Computed values

Within r²SCAN, orthorhombic TiP2S6 (space group Fdd2) (remark: signs depend on the cell's orientation) is found to have a linear electrooptic coefficient r23 (electronic only) of 5.39 pm/V, a linear electrooptic coefficient r33 (electronic only) of -3.55 pm/V, a linear electrooptic coefficient r42 (electronic only) of 4.07 pm/V, a linear electrooptic coefficient r13 (electronic only) of 1.63 pm/V and a linear electrooptic coefficient r51 (electronic only) of 0.98 pm/V.
trigonal Na2PtF6 (space group P321) was studied in r²SCAN (remark: signs depend on the cell's orientation), where its linear electrooptic coefficient r41 (electronic only) equals 0.00 pm/V and its linear electrooptic coefficient r11 (electronic only) equals 0.00 pm/V.
tetragonal Zn2TiO4 (space group P4322) was studied in r²SCAN (remark: signs depend on the cell's orientation), where its linear electrooptic coefficient r41 (electronic only) equals 0.00 pm/V.
Within r2SCAN and r2SCAN+rVV10, trigonal GaAlTeS (space group P3m1) (remark: signs depend on the cell's orientation) is found to have a linear electrooptic coefficient r22 (electronic only) of -1.55 pm/V, a linear electrooptic coefficient r51 (electronic only) of 1.26 pm/V, a linear electrooptic coefficient r33 (electronic only) of -0.92 pm/V and a linear electrooptic coefficient r13 (electronic only) of 0.89 pm/V.
monoclinic Sn3GeO5 (space group P21) was studied in r²SCAN (remark: signs depend on the cell's orientation), where its linear electrooptic coefficient r63 (electronic only) equals -0.34 pm/V, its linear electrooptic coefficient r61 (electronic only) equals -0.09 pm/V, its linear electrooptic coefficient r41 (electronic only) equals -0.34 pm/V, its linear electrooptic coefficient r43 (electronic only) equals 0.04 pm/V, its linear electrooptic coefficient r22 (electronic only) equals 0.16 pm/V and its linear electrooptic coefficient r52 (electronic only) equals -0.34 pm/V.
Within r2SCAN and r2SCAN+rVV10, triclinic SeF (space group P1) (remark: signs depend on the cell's orientation) is found to have a linear electrooptic coefficient r33 (electronic only) of -3.58 pm/V, a linear electrooptic coefficient r51 (electronic only) of -3.01 pm/V, a linear electrooptic coefficient r21 (electronic only) of 5.51 pm/V, a linear electrooptic coefficient r13 (electronic only) of -1.59 pm/V, a linear electrooptic coefficient r62 (electronic only) of 2.99 pm/V and a linear electrooptic coefficient r61 (electronic only) of 3.12 pm/V.
tetragonal In2SnTe4 (space group I-4) was studied in r2SCAN and r2SCAN+rVV10 (remark: signs depend on the cell's orientation), where its linear electrooptic coefficient r41 (electronic only) equals -7.29 pm/V, its linear electrooptic coefficient r63 (electronic only) equals -5.02 pm/V, its linear electrooptic coefficient r51 (electronic only) equals -0.58 pm/V and its linear electrooptic coefficient r13 (electronic only) equals -0.40 pm/V.
Within r²SCAN, K3Nb3O6(BO3)2 (space group P31m) (remark: signs depend on the cell's orientation) is found to have a linear electrooptic coefficient r33 (electronic only) of -4.15 pm/V, a linear electrooptic coefficient r13 (electronic only) of -0.83 pm/V, a linear electrooptic coefficient r51 (electronic only) of -0.84 pm/V and a linear electrooptic coefficient r11 (electronic only) of -0.47 pm/V.